Simulation summary

At the r2SCAN level, Sc2PtAl3 in P63/mmc, hexagonal shows an energy above hull of 0.0 meV/atom, a cohesive energy of 4.98 eV/atom, a states at Fermi level of 0.62 per eV per atom, an unenhanced Sommerfeld coefficient of 8.70 mJ/(mol K²), a density of 5.86 g/cm³ and a formation energy with spin-orbit coupling of -0.891 eV/atom.
According to r2SCAN, MgZrIrCu in F-43m, cubic has an energy above hull of 50 meV/atom, a cohesive energy of 5.10 eV/atom, a states at Fermi level of 0.61 per eV per atom, an unenhanced Sommerfeld coefficient of 5.72 mJ/(mol K²), a density of 9.47 g/cm³ and a formation energy with spin-orbit coupling of -0.490 eV/atom.